{"compound": "monoclinic CaLaY2Se4", "space_group": "P2/m", "method": "r2SCAN+rVV10", "states at the Fermi level per eV per atom of its element (Ca 3d)": 0.25, "states at the Fermi level per eV per atom of its element (La 5d)": 0.78, "states at the Fermi level per eV per atom of its element (La 4f)": 0.22, "states at the Fermi level per eV per atom of its element (Y 4d)": 0.85, "states at the Fermi level per eV per atom of its element (Se 4p)": 0.063}
{"compound": "tetragonal Sc2AuZn2", "space_group": "I4mm", "method": "r2SCAN", "states at the Fermi level per eV per atom of its element (Sc 3d)": 0.82, "states at the Fermi level per eV per atom of its element (Au 5d)": 0.031, "states at the Fermi level per eV per atom of its element (Zn 3d)": 0.011}
{"compound": "Ca8Rh2Au3", "space_group": "Cmmm", "method": "r2SCAN", "states at the Fermi level per eV per atom of its element (Ca 3d)": 0.26, "states at the Fermi level per eV per atom of its element (Rh 4d)": 0.18, "states at the Fermi level per eV per atom of its element (Au 5d)": 0.027}
{"compound": "monoclinic Mg8NiZn2", "space_group": "C2/m", "method": "r2SCAN", "states at the Fermi level per eV per atom of its element (Ni 3d)": 0.33, "states at the Fermi level per eV per atom of its element (Zn 3d)": 0.003}
{"compound": "cubic Y6Mg23Au", "space_group": "Fm-3m", "method": "r2SCAN", "states at the Fermi level per eV per atom of its element (Y 4d)": 1.98, "states at the Fermi level per eV per atom of its element (Au 5d)": 0.085}
{"compound": "monoclinic TlAgPdBr5", "space_group": "C2/c", "method": "r2SCAN+rVV10", "states at the Fermi level per eV per atom of its element (Tl 6s)": 0.002, "states at the Fermi level per eV per atom of its element (Tl 6p)": 0.002, "states at the Fermi level per eV per atom of its element (Ag 4d)": 0.021, "states at the Fermi level per eV per atom of its element (Pd 4d)": 0.18, "states at the Fermi level per eV per atom of its element (Br 4p)": 0.060}
{"compound": "orthorhombic CaTiSb3", "space_group": "Pbcm", "method": "r2SCAN+rVV10", "states at the Fermi level per eV per atom of its element (Ca 3d)": 0.30, "states at the Fermi level per eV per atom of its element (Ti 3d)": 1.39, "states at the Fermi level per eV per atom of its element (Sb 5s)": 0.034, "states at the Fermi level per eV per atom of its element (Sb 5p)": 0.36}
{"compound": "TiCoPtAl", "space_group": "F-43m", "method": "r2SCAN", "states at the Fermi level per eV per atom of its element (Ti 3d)": 0.41, "states at the Fermi level per eV per atom of its element (Co 3d)": 0.096, "states at the Fermi level per eV per atom of its element (Pt 5d)": 0.087, "states at the Fermi level per eV per atom of its element (Al 3p)": 0.087}
{"compound": "orthorhombic LaMg4Ni2", "space_group": "Cmmm", "method": "r2SCAN", "states at the Fermi level per eV per atom of its element (La 5d)": 0.93, "states at the Fermi level per eV per atom of its element (La 4f)": 0.082, "states at the Fermi level per eV per atom of its element (Ni 3d)": 0.54}
{"compound": "hexagonal Gd2Zn6Ge3", "space_group": "P-62m", "method": "r2SCAN", "states at the Fermi level per eV per atom of its element (Gd 5d)": 0.31, "states at the Fermi level per eV per atom of its element (Gd 4f)": 0.035, "states at the Fermi level per eV per atom of its element (Zn 3d)": 0.004, "states at the Fermi level per eV per atom of its element (Ge 4s)": 0.014, "states at the Fermi level per eV per atom of its element (Ge 4p)": 0.080}
{"compound": "SrScAu2Ga2", "space_group": "P-3m1", "method": "r2SCAN", "states at the Fermi level per eV per atom of its element (Sr 4d)": 0.41, "states at the Fermi level per eV per atom of its element (Sc 3d)": 0.70, "states at the Fermi level per eV per atom of its element (Au 5d)": 0.094, "states at the Fermi level per eV per atom of its element (Ga 4s)": 0.013, "states at the Fermi level per eV per atom of its element (Ga 4p)": 0.52}
{"compound": "MgTa5C6", "space_group": "C2/m", "method": "r2SCAN", "states at the Fermi level per eV per atom of its element (Ta 5d)": 0.35, "states at the Fermi level per eV per atom of its element (C 2p)": 0.14}
{"compound": "cubic AgPoF6", "space_group": "Fm-3m", "method": "r2SCAN", "states at the Fermi level per eV per atom of its element (Ag 4d)": 0.63, "states at the Fermi level per eV per atom of its element (Po 6p)": 0.025, "states at the Fermi level per eV per atom of its element (F 2p)": 0.094}
{"compound": "cubic Cs4PaNp3S12", "space_group": "Im-3m", "method": "r2SCAN+rVV10", "states at the Fermi level per eV per atom of its element (Pa 6d)": 0.027, "states at the Fermi level per eV per atom of its element (Pa 5f)": 0.12, "states at the Fermi level per eV per atom of its element (Np 6d)": 0.021, "states at the Fermi level per eV per atom of its element (Np 5f)": 0.72, "states at the Fermi level per eV per atom of its element (S 3p)": 0.14}
{"compound": "rhombohedral SrCa2Mg9", "space_group": "R-3m", "method": "r2SCAN", "states at the Fermi level per eV per atom of its element (Sr 4d)": 1.09, "states at the Fermi level per eV per atom of its element (Ca 3d)": 0.88}
{"compound": "HfZrFe4", "space_group": "F-43m", "method": "r2SCAN", "states at the Fermi level per eV per atom of its element (Hf 5d)": 0.52, "states at the Fermi level per eV per atom of its element (Zr 4d)": 0.47, "states at the Fermi level per eV per atom of its element (Fe 3d)": 0.40}
{"compound": "TiCoRhAl", "space_group": "F-43m", "method": "r2SCAN", "states at the Fermi level per eV per atom of its element (Ti 3d)": 0.43, "states at the Fermi level per eV per atom of its element (Co 3d)": 0.25, "states at the Fermi level per eV per atom of its element (Rh 4d)": 0.27, "states at the Fermi level per eV per atom of its element (Al 3p)": 0.21}
{"compound": "orthorhombic ScZrGa4", "space_group": "Immm", "method": "r2SCAN", "states at the Fermi level per eV per atom of its element (Sc 3d)": 0.56, "states at the Fermi level per eV per atom of its element (Zr 4d)": 0.55, "states at the Fermi level per eV per atom of its element (Ga 4s)": 0.028, "states at the Fermi level per eV per atom of its element (Ga 4p)": 0.13}
{"compound": "cubic Mo3Mn3N", "space_group": "Fd-3m", "method": "r2SCAN", "states at the Fermi level per eV per atom of its element (Mo 4d)": 0.50, "states at the Fermi level per eV per atom of its element (Mn 3d)": 0.31, "states at the Fermi level per eV per atom of its element (N 2p)": 0.082}
{"compound": "tetragonal Rh2Pt3Cu", "space_group": "P4/mmm", "method": "r2SCAN", "states at the Fermi level per eV per atom of its element (Rh 4d)": 1.55, "states at the Fermi level per eV per atom of its element (Pt 5d)": 0.98, "states at the Fermi level per eV per atom of its element (Cu 3d)": 0.33}
{"compound": "tetragonal Fe4RuAl5", "space_group": "P4/mmm", "method": "r2SCAN", "states at the Fermi level per eV per atom of its element (Fe 3d)": 0.49, "states at the Fermi level per eV per atom of its element (Ru 4d)": 0.44, "states at the Fermi level per eV per atom of its element (Al 3p)": 0.14}
{"compound": "monoclinic CrV2Te6", "space_group": "C2/m", "method": "r2SCAN+rVV10", "states at the Fermi level per eV per atom of its element (V 3d)": 0.70, "states at the Fermi level per eV per atom of its element (Cr 3d)": 0.22, "states at the Fermi level per eV per atom of its element (Te 5s)": 0.007, "states at the Fermi level per eV per atom of its element (Te 5p)": 0.32}
{"compound": "TaRhPdPt", "space_group": "I-4m2", "method": "r2SCAN", "states at the Fermi level per eV per atom of its element (Ta 5d)": 0.50, "states at the Fermi level per eV per atom of its element (Rh 4d)": 0.59, "states at the Fermi level per eV per atom of its element (Pd 4d)": 0.37, "states at the Fermi level per eV per atom of its element (Pt 5d)": 0.32}
{"compound": "orthorhombic Sr2IrPtSn4", "space_group": "Amm2", "method": "r2SCAN", "states at the Fermi level per eV per atom of its element (Sr 4d)": 0.28, "states at the Fermi level per eV per atom of its element (Ir 5d)": 0.44, "states at the Fermi level per eV per atom of its element (Pt 5d)": 0.20, "states at the Fermi level per eV per atom of its element (Sn 5s)": 0.065, "states at the Fermi level per eV per atom of its element (Sn 5p)": 0.31}
{"compound": "orthorhombic YNbNi", "space_group": "Pmmn", "method": "r2SCAN", "states at the Fermi level per eV per atom of its element (Y 4d)": 0.60, "states at the Fermi level per eV per atom of its element (Nb 4d)": 0.91, "states at the Fermi level per eV per atom of its element (Ni 3d)": 0.31}
{"compound": "Mn12Rh4N", "space_group": "P2/m", "method": "r2SCAN", "states at the Fermi level per eV per atom of its element (Mn 3d)": 0.34, "states at the Fermi level per eV per atom of its element (Rh 4d)": 0.28, "states at the Fermi level per eV per atom of its element (N 2p)": 0.11}
{"compound": "BaSr2LaIn4", "space_group": "R-3m", "method": "r2SCAN", "states at the Fermi level per eV per atom of its element (Ba 5d)": 0.40, "states at the Fermi level per eV per atom of its element (Sr 4d)": 0.57, "states at the Fermi level per eV per atom of its element (La 5d)": 0.84, "states at the Fermi level per eV per atom of its element (La 4f)": 0.17, "states at the Fermi level per eV per atom of its element (In 5s)": 0.039, "states at the Fermi level per eV per atom of its element (In 5p)": 0.63}
{"compound": "orthorhombic Sr2Ni2In", "space_group": "Cmmm", "method": "r2SCAN", "states at the Fermi level per eV per atom of its element (Sr 4d)": 0.30, "states at the Fermi level per eV per atom of its element (Ni 3d)": 0.69, "states at the Fermi level per eV per atom of its element (In 5s)": 0.039, "states at the Fermi level per eV per atom of its element (In 5p)": 0.58}
{"compound": "Y2MgSe3", "space_group": "I4/mmm", "method": "r2SCAN", "states at the Fermi level per eV per atom of its element (Y 4d)": 0.65, "states at the Fermi level per eV per atom of its element (Se 4p)": 0.058}
{"compound": "orthorhombic Nb3W2Mo3", "space_group": "Immm", "method": "r2SCAN", "states at the Fermi level per eV per atom of its element (Nb 4d)": 0.43, "states at the Fermi level per eV per atom of its element (W 5d)": 0.35, "states at the Fermi level per eV per atom of its element (Mo 4d)": 0.37}
{"compound": "La2Pt4Ga3Si", "space_group": "P-4m2", "method": "r2SCAN", "states at the Fermi level per eV per atom of its element (La 5d)": 0.67, "states at the Fermi level per eV per atom of its element (La 4f)": 0.073, "states at the Fermi level per eV per atom of its element (Pt 5d)": 0.36, "states at the Fermi level per eV per atom of its element (Ga 4s)": 0.055, "states at the Fermi level per eV per atom of its element (Ga 4p)": 0.50, "states at the Fermi level per eV per atom of its element (Si 3p)": 0.21}
{"compound": "hexagonal HfTa6Sn6", "space_group": "P6/mmm", "method": "r2SCAN", "states at the Fermi level per eV per atom of its element (Hf 5d)": 0.47, "states at the Fermi level per eV per atom of its element (Ta 5d)": 0.62, "states at the Fermi level per eV per atom of its element (Sn 5s)": 0.010, "states at the Fermi level per eV per atom of its element (Sn 5p)": 0.085}